Calculated properties

r2SCAN+rVV10 run on SrMg2Sb2 [P-3m1] finished: calculated least direct gap with spin-orbit coupling = 1.91 eV
DFT-r2SCAN run on VMnFe6 [Pm-3] finished: plasma frequency = 3.27 eV, rms Fermi velocity = 2.98 ×10⁵ m/s, resistivity times mean free path = 15.8 ×10⁻¹⁶ Ω m², spin polarisation of current = 27 %
r2SCAN with the coupling to phonons run on dihafnium silicide [I4/mcm] finished: Sommerfeld coefficient γ in r2SCAN = 3.58 mJ/(mol K²)
SCAN+rVV10 run on Hf3Ru2Ni [P4/mmm], keeping the Hf3Ru2Ir lattice finished: density of states within about 0.2 eV of the Fermi level = 0.685 states/eV per atom
PET-OMat-S (machine-learned potential) run on BaAlBr6 [Fm-3m], pressure: 3 GPa finished: volume = 41.2 Å³/atom
DFT-r2SCAN run on Y4Mg3 [P6/mmm] finished: unscreened plasma energy of free electrons = 3.64 eV, least unscreened plasma energy over polarisations = 2.94 eV, lowest plasmon = 11.58 eV, plasmonic quality −ε1/ε2 at 633 nm = 0.47, sunlight absorbed by an opaque piece = 36 %, daylight through a 10 nm film = 32 %
DFT-HSE06 run on non-crystalline Si0.4N0.4O0.2, Cd-on-Si substitution (remark: this method failed its lab check in oxides; a learned potential made the glass) finished: standard deviation over sites of the transition level above valence band (-1/-2) = 0.33 eV
HSE06 + SOC run on Al0.9375Ga0.0625P0.25Sb0.75/Hg0.3125Zn0.3125Mg0.375Se on InP(110) finished: hole barrier from the first layer into the second = 1.118 eV, calculated first layer's gap = 1.134 eV, calculated second layer's gap = 1.673 eV
r2SCAN+rVV10 run on cubic C(100)/hexagonal CdS(10-10) interface finished: shortest distance across = 1.70 Å
r2SCAN+rVV10 run on As2SeTe2 [R-3m] finished: density = 6.035 g/cm³, mean distance to the nearest neighbour = 2.803 Å, lattice constant a = 3.954 Å, lattice constant c = 29.50 Å, mean distance from the As site to its 6 nearest neighbours = 2.813 Å
DFT-PBEsol run on PtPdNi4 [F-43m], neutral H in an interstitial position, 24-atom supercell, referenced to the pure elements finished: defect formation energy = 0.06 eV
r2SCAN+rVV10 shifted to the HSE06 gap run on Rb4Ce3DyS8 [R-3m] (remark: 4f levels left out) finished: onset of direct absorption at 1 per μm = 3.06 eV, calculated onset above band gap = 0.13 eV, onset of direct absorption at 10 per μm = 5.39 eV, direct absorption at 589 nm = 0.00 per μm, efficiency of an ideal solar cell 0.5 μm thick by direct absorption = 3.6 %
r2SCAN+rVV10 with HSE06 band edges run on AgCd2InSe4 [I-42m], N-on-Se substitution, in the growth regime where the defect forms most readily (remark: further charges may be stable) finished: formation energy with Fermi level at valence band top (charge +2) = 4.65 eV, formation energy with Fermi level at valence band top (charge +1) = 4.72 eV, formation energy with Fermi level at valence band top (charge 0) = 4.01 eV, formation energy with Fermi level at valence band top (charge -1) = 4.31 eV
PET-MAD-S 1.6 (machine-learned potential) run on In2Al5As6Sb [R3m] finished: volume = 25.2 Å³/atom
DFT-r2SCAN run on BeP2O6 [P21/c] finished: hole mass (at 24° from [101]) = 6.9 m_e, hole mass (along b) = 29 m_e, hole mass (along [10−1]) = 33 m_e
DFT-r2SCAN run on Mg2Ru12P7 [P-6] finished: states at the Fermi level per eV per atom of its element (Ru 4d) = 0.57, states at the Fermi level per eV per atom of its element (P 3p) = 0.081
DFT-r2SCAN run on La2Pd4GaGe3 [P-4m2] finished: density = 8.46 g/cm³, energy above competing phases = -6 meV/atom, cohesive energy = 4.77 eV/atom, states at Fermi level = 0.57 per eV per atom
DFT-r2SCAN run on wurtz-stannite Cu2CdSiS4, As-on-S substitution (site 1 of 3), 1 in every 16 substituted (remark: doubtful: the moment doesn't fit the electron count, so bands are partly filled on this k-mesh) finished: calculated widest gap near the Fermi level = 1.136 eV, calculated gap between filled and empty levels = 0.000 eV; vs lab value: undoped Cu2CdSiS4 (wurtz-stannite, Pmn21): band gap = 2.45 eV (300 K, indirect)
DD-RSH-CAM run on tetragonal barium titanium oxide [P4mm], Ta-on-Ba substitution (remark: By its imaginary polar vibration the perfect crystal would distort at 0 K, and these numbers are for the undistorted form) finished: transition level above valence band (+3/+2) = 3.29 eV, transition level below conduction band (+3/+2) = 1.05 eV
r2SCAN+rVV10 run on ordered In0.5Ga0.5PS4(0 1 3) surface [P222] (remark: may be polar) finished: surface energy = 0.31 J/m2
DFT-r2SCAN run on rhombohedral Y2Fe17N3 [R-3m] finished: calculated band gap = 0.00 eV
DFT-r2SCAN run on FePt5 [Cmmm], (010) surface, ending in 2 Pt over FePt finished: moment within spheres of topmost atoms (Pt) = 0.34 μB, moment within spheres of topmost atoms (Fe) = 3.58 μB
DFT-r2SCAN run on CdIn2Se4 [I-42m] finished: band edge's slope at 300 K (valence edge at a fixed lattice) = 0.25 meV/K, band edge's zero point shift (valence edge at a fixed lattice) = 34 meV, band edge's shift at 300 K (valence edge at a fixed lattice) = 92 meV
MACE-MPA-0+D3(BJ) (machine-learned potential) run on Cd2HgZn3Se6 [P3m1] finished: shear modulus (Hill average) = 15.78 GPa, Young's modulus (Hill average) = 43.06 GPa, elastic constant C11 = 74.12 GPa, elastic constant C12 = 44.06 GPa, elastic constant C13 = 36.73 GPa, elastic constant C33 = 95.82 GPa
r2SCAN+U+rVV10 run on RbBiMn2Cl8 [P-1] finished: energy above hull = 81 meV/atom, density = 3.37 g/cm³, formation energy with spin-orbit coupling = -1.484 eV/atom
DFT-r2SCAN run on Pb2WO5 [C2/m] finished: electrons per atom (filled shells, O 2p) = 4.8, band centre from the valence band top (filled shells, O 2p) = -2.69 eV
r2SCAN+U+rVV10 run on MnZrCl6 [R-3] finished: largest spin moment within a sphere = 4.49 μB
WC run on NiAs-type magnesium telluride [P6_3/mmc], Ge-on-Te substitution, 6.25% Ge doping finished: net spin moment of the cell = 1.958 μB, largest spin moment on one atom = 0.238 μB
DFT-r2SCAN run on Mg5CuZn [P4/mmm] finished: electrons per atom (filled shells, Cu 3d) = 9.9, band centre from the Fermi level (filled shells, Cu 3d) = -3.30 eV, electrons per atom (filled shells, Zn 3d) = 10, band centre from the Fermi level (filled shells, Zn 3d) = -7.33 eV
DFT-HSE06 run on K2HfTeO6 [Fm-3m] finished: calculated band gap = 4.26 eV
r2SCAN+U run on Cs2CoNpO6 [I4/mmm] finished: sizes of spin moments (with spin-orbit coupling, Co) = 1.76 μB
DFT-r2SCAN run on Sc2BiSe [R3m] finished: mean Bader basin volume (Sc) = 12.6 Å³, mean Bader basin volume (Bi) = 38.5 Å³, mean Bader basin volume (Se) = 31.2 Å³